intermetallic Ca3PtSn3 [C2/m]
functional: r²SCAN
shortest Pt–Sn distance: 2.68 angstrom
shortest Sn–Sn bond length: 2.90 angstrom
shortest Ca–Pt distance: 3.19 angstrom
shortest Ca–Sn distance: 3.19 angstrom